Calculated properties

| Formula | Space group | Functional | Unit cell volume [Å³] | Number of formula units Z | Volume per atom [Å³] |
|---|---|---|---|---|---|
| Ru2CuAl4 | I4/mmm, #139 | r2SCAN+rVV10 | 196.5 | 2 | 14.04 |